Simulation summary

double perovskite Sr₂MgUO₆ | DFT-r2SCAN | elastic tensor component C46: 1.7 GPa
RuBi₄I₂ (I4/m) | r2SCAN+rVV10 | elastic tensor component C11: 23.5 GPa | elastic tensor component C12: 15.8 GPa | elastic tensor component C13: 6.1 GPa | elastic tensor component C33: 74.3 GPa | elastic tensor component C44: 5.2 GPa | elastic tensor component C66: 19.9 GPa
Co₉FeO₂₀ (P-1) | r2SCAN+U+rVV10 | elastic tensor component C11: 317 GPa | elastic tensor component C12: 120 GPa | elastic tensor component C13: 22.5 GPa | elastic tensor component C22: 289 GPa | elastic tensor component C23: 21.1 GPa | elastic tensor component C33: 51.1 GPa
HfZrPd₄Zn₂ (P4/mmm) | DFT-r2SCAN | elastic tensor component C11: 207 GPa | elastic tensor component C12: 122 GPa | elastic tensor component C13: 152 GPa | elastic tensor component C33: 174 GPa | elastic tensor component C44: 48.0 GPa | elastic tensor component C66: 16.0 GPa
ordered AgTe₀.₅S₀.₅ (Cmc2₁) | r2SCAN+rVV10 | elastic tensor component C11: 88.2 GPa | elastic tensor component C12: 50.0 GPa | elastic tensor component C13: 35.3 GPa | elastic tensor component C22: 79.6 GPa | elastic tensor component C23: 44.0 GPa | elastic tensor component C33: 50.6 GPa
Hf3Cu4Si4 (Immm) | DFT-r2SCAN | elastic tensor component C11: 284 GPa | elastic tensor component C12: 128 GPa | elastic tensor component C13: 91.4 GPa | elastic tensor component C22: 261 GPa | elastic tensor component C23: 86.0 GPa | elastic tensor component C33: 321 GPa
BiMn(BO₃)₂ (P-1) | r2SCAN+U | elastic tensor component C44: 60.7 GPa | elastic tensor component C55: 60.0 GPa | elastic tensor component C66: 82.2 GPa | elastic tensor component C14: -31.4 GPa | elastic tensor component C15: 25.7 GPa | elastic tensor component C16: -15.1 GPa
Mg(BF₄)F (C2/c) | DFT-r2SCAN | elastic tensor component C11: 113 GPa | elastic tensor component C12: 12.6 GPa | elastic tensor component C13: 44.8 GPa | elastic tensor component C22: 29.2 GPa | elastic tensor component C23: 8.2 GPa | elastic tensor component C33: 107 GPa
Sc4ZrN4 (I4/m) | DFT-r2SCAN | elastic tensor component C11: 339 GPa | elastic tensor component C12: 78.1 GPa | elastic tensor component C13: 103 GPa | elastic tensor component C33: 343 GPa | elastic tensor component C44: 126 GPa | elastic tensor component C66: 129 GPa
MnIn₂Zr₂Se₆ (C2/m) | r2SCAN+rVV10 | elastic tensor component C44: 20.5 GPa | elastic tensor component C55: 24.4 GPa | elastic tensor component C66: 26.8 GPa | elastic tensor component C15: -9.0 GPa | elastic tensor component C25: 5.7 GPa | elastic tensor component C35: 0.7 GPa
Ge3TeSe2 (P21/m) | r2SCAN+rVV10 | elastic tensor component C11: 40.5 GPa | elastic tensor component C12: 13.1 GPa | elastic tensor component C13: 19.7 GPa | elastic tensor component C22: 84.8 GPa | elastic tensor component C23: 29.6 GPa | elastic tensor component C33: 30.6 GPa
RhPtZnIn (Pmmm) | DFT-r2SCAN | elastic tensor component C11: 223 GPa | elastic tensor component C12: 161 GPa | elastic tensor component C13: 158 GPa | elastic tensor component C22: 258 GPa | elastic tensor component C23: 119 GPa | elastic tensor component C33: 261 GPa